Calculated properties

According to DFT (LDA), Ag1 Zn1 Zr2 (Pmm2) has a unit-cell volume (Z = 1) of 71.96 Å³. According to DFT-r2SCAN, ordered NiIn₀.₅Ga₀.₅ (P6₃/mmc) has a unit-cell volume of 113.8 Å³, a number of atoms in the cell of 8 and a volume per atom of 14.23 Å³.